Computed values

cadmium chloride CdCl<sub>2</sub> (R-3m, rhombohedral)
functional: HSE06+D3
cell volume V (hexagonal axes, Z = 3): 219.6 Å³

intermetallic MoPb<sub>2</sub> (P6<sub>2</sub>22, hexagonal)
functional: r²SCAN
cell volume V (9 atoms): 198.6 Å³

ordered InP<sub>0.5</sub>Sb<sub>0.5</sub> (P3m1, trigonal)
functional: LDA
cell volume V (4 atoms): 115.5 Å³
volume per atom: 28.86 Å³

intermetallic W<sub>2</sub>Mo<sub>4</sub>RuIr (Pmmm, orthorhombic)
functional: GGA-PBEsol
cell volume V: 120.9 Å³
number of atoms in the cell: 8
volume per atom: 15.12 Å³

B19 MoPt
functional: r2SCAN+rVV10
cell volume V: 59.96 Å³
number of formula units Z: 2
volume per atom: 14.99 Å³

cobalt hafnium silicide Co<sub>2</sub>HfSi<sub>2</sub> (Fmmm, orthorhombic)
functional: r²SCAN
cell volume V (Z = 4): 261.4 Å³

intermetallic TiW<sub>3</sub> (Immm, orthorhombic)
functional: r²SCAN
cell volume V: 126.7 Å³
number of atoms in the cell: 8

Bi<sub>2</sub>Cu<sub>2</sub>O<sub>4</sub>Pb<sub>2</sub>SeTe (P4/nmm, tetragonal)
functional: r2SCAN+rVV10
cell volume V (Z = 2): 447.8 Å³

intermetallic Mn<sub>2</sub>AlGa<sub>2</sub> (Cmmm, orthorhombic)
functional: MACE-MPA-0 (machine-learned potential)
cell volume V (10 atoms): 142.1 Å³
volume per atom: 14.21 Å³

Sc2ZrZn (P4/mmm)
functional: MS-B86bl
cell volume V (4 atoms): 86.18 Å³
volume per atom: 21.55 Å³

SrMgBe4As4 (P-3m1)
functional: r²SCAN
cell volume V: 174.5 Å³
number of formula units Z: 1

defect stannite HgIn<sub>2</sub>Te<sub>4</sub>
functional: PBEsol, at 300 K with vibrations, on the crystal relaxed again in that
cell volume V (Z = 2): 483.4 Å³